CoZn3 in I4/mmm was studied in PBEsol+DMFT, where its γ equals 8.308 mJ/(mol K²).
Within DFT (PBEsol), TaRh in P4/mmm is found to have a wavenumber of the lowest-lying optical phonon at the Brillouin zone centre (negative if imaginary) of 140.2 1/cm, an average linear thermal expansion coefficient at room temperature of 7.709 10⁻⁶/K, a thermodynamic Grüneisen parameter γth at room temperature of 2.296, a Cp (300 K) of 49.66 J/(mol K) and an entropy at 298.15 K of 74.82 J/(mol K).
Within r²SCAN, harmonic, CaCu2Al3 in P6/mmm is found to have a ratio of upper to lower edge energy of the lowest-energy phonon gap with the r2SCAN meta-GGA (taken as 1 if gapless) of 1, an E_ZPE (r2SCAN) of 38.0 meV/atom and a DFT (r2SCAN) vibrational entropy at T = 298 K of 174.6 J/(mol K).
VWN2 in P-62m was studied in PET-OMAD-S (machine-learned potential), where its average linear thermal expansion coefficient at room temperature equals 5.227 10⁻⁶/K, its thermodynamic Grüneisen parameter γth at room temperature equals 1.639, its Cp (300 K) equals 74.12 J/(mol K) and its entropy at 298.15 K equals 62.40 J/(mol K).
Ca2TiRh3 in R-3m was studied in PBEsol+DMFT, where its γ equals 12.522 mJ/(mol K²).
YCu2Ge2 in I4/mmm was studied in r2SCAN meta-GGA, where its phonon contribution to the entropy (T = 50 K) equals 17.5 J/(mol K), its phonon contribution to the entropy (T = 100 K) equals 59.5 J/(mol K), its phonon contribution to the entropy (T = 200 K) equals 127.5 J/(mol K), its phonon contribution to the entropy (T = 298 K) equals 173.5 J/(mol K), its phonon contribution to the entropy (T = 600 K) equals 258.5 J/(mol K) and its phonon contribution to the entropy (T = 1000 K) equals 321.5 J/(mol K).
Within r²SCAN+rVV10, LaHfBi3 in Pbcm is found to have a hull distance of 23 meV/atom, a cohesion energy of 4.37 eV atom⁻¹, a Fermi-level density of states of 0.40 per eV per atom, a bare Sommerfeld coefficient of 4.70 mJ/(mol K²), a crystallographic density Dx of 10.42 g/cm^3 and a ΔEf with SOC of -0.649 eV atom⁻¹.
Within r2SCAN meta-GGA, Ag3Au3In2 in Pmmm is found to have a hull distance of 41 meV/atom, a cohesion energy of 3.09 eV atom⁻¹, a Fermi-level density of states of 0.28 per eV per atom, a bare Sommerfeld coefficient of 5.20 mJ/(mol K²), a crystallographic density Dx of 12.92 g/cm^3 and a ΔEf with SOC of -0.129 eV atom⁻¹.
MgZn3Se4 in I-42m was studied in r2SCAN meta-GGA, where its V(300 K) equals 23.79 Å³/atom, its crystal density (300 K) equals 4.68 g/cm^3, its bulk modulus K0 in the static approximation equals 61 GPa, its bulk modulus K at T = 0 K equals 60 GPa, its bulk modulus K at room temperature equals 59 GPa and its constant-pressure heat capacity at room temperature equals 188.8 J/(mol K).
YNiSi in P-6m2 was studied in r2SCAN meta-GGA, where its hull distance equals 27 meV/atom, its cohesion energy equals 5.29 eV atom⁻¹, its Fermi-level density of states equals 0.87 per eV per atom, its bare Sommerfeld coefficient equals 6.15 mJ/(mol K²) and its crystallographic density Dx equals 5.35 g/cm^3.
Within r2SCAN meta-GGA, TaFe4In in F-43m is found to have a hull distance of 36 meV/atom, a cohesion energy of 4.84 eV atom⁻¹, a Fermi-level density of states of 0.38 per eV per atom, a bare Sommerfeld coefficient of 5.40 mJ/(mol K²), a crystallographic density Dx of 10.42 g/cm^3 and a ΔEf with SOC of -0.008 eV atom⁻¹.
Ti2NbAuC in P4/mmm was studied in r2SCAN meta-GGA, where its hull distance equals 75 meV/atom, its cohesion energy equals 5.93 eV atom⁻¹, its Fermi-level density of states equals 0.77 per eV per atom, its bare Sommerfeld coefficient equals 9.05 mJ/(mol K²), its crystallographic density Dx equals 8.85 g/cm^3 and its ΔEf with SOC equals -0.579 eV atom⁻¹.